Task: estimate the r²SCAN result for chalcopyrite CuBSe$_2$.
Answer: constant-volume heat capacity (Cv, 50 K) 21.2 J/(mol K), constant-volume heat capacity (Cv, 100 K) 48.4 J/(mol K), constant-volume heat capacity (Cv, 200 K) 74.0 J/(mol K), constant-volume heat capacity (Cv, 298 K) 84.8 J/(mol K), constant-volume heat capacity (Cv, 600 K) 95.2 J/(mol K) and constant-volume heat capacity (Cv, 1000 K) 98.0 J/(mol K)

Task: estimate the r2SCAN+rVV10 result for BaLaCuTe$_3$ (P2$_1$/m).
Answer: constant-volume heat capacity (Cv, 50 K) 85.2 J/(mol K), constant-volume heat capacity (Cv, 100 K) 127.2 J/(mol K), constant-volume heat capacity (Cv, 200 K) 143.4 J/(mol K), constant-volume heat capacity (Cv, 298 K) 147.0 J/(mol K), constant-volume heat capacity (Cv, 600 K) 148.8 J/(mol K) and constant-volume heat capacity (Cv, 1000 K) 149.4 J/(mol K)

Task: estimate the r2SCAN+U result for MgNi2O4 (I41/amd).
Answer: constant-volume heat capacity (Cv, 50 K) 7.7 J/(mol K), constant-volume heat capacity (Cv, 100 K) 36.4 J/(mol K), constant-volume heat capacity (Cv, 200 K) 93.8 J/(mol K), constant-volume heat capacity (Cv, 298 K) 126.7 J/(mol K), constant-volume heat capacity (Cv, 600 K) 160.3 J/(mol K) and constant-volume heat capacity (Cv, 1000 K) 169.4 J/(mol K)

Task: estimate the r2SCAN+U+rVV10 result for NiCo$_5$O$_{12}$ (P-1).
Answer: constant-volume heat capacity (Cv, 50 K) 22 J/(mol K), constant-volume heat capacity (Cv, 100 K) 72 J/(mol K), constant-volume heat capacity (Cv, 200 K) 203 J/(mol K), constant-volume heat capacity (Cv, 298 K) 297 J/(mol K), constant-volume heat capacity (Cv, 600 K) 401 J/(mol K) and constant-volume heat capacity (Cv, 1000 K) 430 J/(mol K)